Calculated properties

Within HSE06, Sc2Ni9Ga (space group P4/mmm) (remark: doubtful: the cells may be in different spin or electronic states, so their differences needn't come from the stated change; another spin order may be lower) is found to have a total magnetic moment of 3.03 μB/formula unit.

Within PBEsol, Ba2HfRuO6 (space group P4/mmm, no. 123) (remark: not the ground state) is found to have a total magnetic moment of 1.38 μB/formula unit.

Within r2SCAN, ThTaN3 (space group Pm-3m, no. 221) is found to have a total magnetic moment of 0.00 μB/formula unit.

Within r2SCAN, BaMg3SiN4 (space group P-1, no. 2) is found to have a total magnetic moment of 0.00 μB/formula unit.

Ir2Au (space group Fd-3m) was studied in r2SCAN (remark: another spin order may be lower), where its total magnetic moment equals 1.44 μB/formula unit.

Zr3BSe2 (space group P6_3/mmc, no. 194) was studied in r2SCAN, where its total magnetic moment equals 0.00 μB/formula unit.

Within r2SCAN, Co3FeS4 (space group P-43m, no. 215) is found to have a total magnetic moment of 3.00 μB/formula unit.

Within PBEsol, Sr2Cu2CoO2Se2 (space group I4/mmm) (remark: other calculations of this phase find no net moment) is found to have a total magnetic moment of 2.19 μB/formula unit.

CrGeSe3 (space group P21/m) was studied in r2SCAN+rVV10, where its total magnetic moment equals 0.00 μB/formula unit.

Within rev-vdW-DF2, Zr4FeIr3 (space group I4/mmm, no. 139) (remark: another spin order may be lower) is found to have a total magnetic moment of 1.60 μB/formula unit.

ZnMnF6 (space group P312, no. 149) was studied in WC (remark: another spin order may be lower), where its total magnetic moment equals 3.00 μB/formula unit.

Cs2AuN3 (space group P4/mbm, no. 127) was studied in r2SCAN+rVV10, where its total magnetic moment equals 0.00 μB/formula unit.

Within PBE, MgAlCr2O6 (space group R3, no. 146) is found to have a total magnetic moment of 0.00 μB/formula unit.

ScZrN2 (space group R-3m) was studied in r2SCAN, where its total magnetic moment equals 0.00 μB/formula unit.

Within r2SCAN, Ni6ZnAl (space group P4/mmm, no. 123) is found to have a total magnetic moment of 2.34 μB/formula unit.

Within LDA+U, Sr2MnTaO6 (space group Fm-3m, no. 225) (remark: another spin order may be lower) is found to have a total magnetic moment of 4.0 μB/formula unit.

CuNi2IO6 (space group R3, no. 146) was studied in HSE06 (remark: another spin order may be lower), where its total magnetic moment equals 4.00 μB/formula unit.

MnNi6Ga (space group P-6m2, no. 187) was studied in PBEsol (remark: another spin order may be lower), where its total magnetic moment equals 4.97 μB/formula unit.

Within r2SCAN, CuMnO3 (space group Cm, no. 8) is found to have a total magnetic moment of 2.0 μB/formula unit.

WIrAl2 (space group P4/nmm) was studied in r2SCAN, where its total magnetic moment equals 0.00 μB/formula unit.

BaFeTe3 (space group Aea2, no. 41) was studied in r2SCAN, where its total magnetic moment equals 0.00 μB/formula unit.

Hf7TaO16 (space group P1, no. 1) was studied in r2SCAN0 (remark: the magnetic order is undecided), where its total magnetic moment equals 0.00 μB/formula unit.

cubic CaRuO3 (space group Pm-3m) was studied in r2SCAN (remark: another spin order may be lower), where its total magnetic moment equals 2.07 μB/formula unit.

Within HSE06, VAg4 (space group C2/m, no. 12) is found to have a total magnetic moment of 0.00 μB/formula unit.

Within r2SCAN, K2La2O2Br5 (space group I4/mmm) is found to have a total magnetic moment of 0.00 μB/formula unit.

Ba6AuP2 (space group C2/m) was studied in r2SCAN+rVV10, where its total magnetic moment equals 0.00 μB/formula unit.

Within LDA, Np3Te4 (space group I-43d, no. 220) is found to have a total magnetic moment of 12.98 μB/formula unit.

Within r2SCAN+U, NiCr2TiO6 (space group R3, no. 146) is found to have a total magnetic moment of 4.0 μB/formula unit.

Within PBEsol, Ni3Cu (space group I4/mmm, no. 139) is found to have a total magnetic moment of 1.59 μB/formula unit.

TiNb2O5 (space group R-3) was studied in r2SCAN+U (remark: the magnetic order is undecided), where its total magnetic moment equals 0.20 μB/formula unit.

CsCl-type SiCo (space group Pm-3m) was studied in r2SCAN, where its total magnetic moment equals 0.91 μB/formula unit.

Within PBEsol, La2NiAlO6 (space group R-3) (remark: another spin order may be lower) is found to have a total magnetic moment of 1.0 μB/formula unit.